formula & symmetry & theory & vibrational free energy (50 K) [meV/atom] & vibrational free energy (100 K) [meV/atom] & vibrational free energy (200 K) [meV/atom] & vibrational free energy (298 K) [meV/atom] & vibrational free energy (600 K) [meV/atom] & vibrational free energy (1000 K) [meV/atom] \\
\hline
BaP & P-62m, No. 189 & r2SCAN+rVV10 & 26 & 21 & -3 & -38 & -188 & -447 \\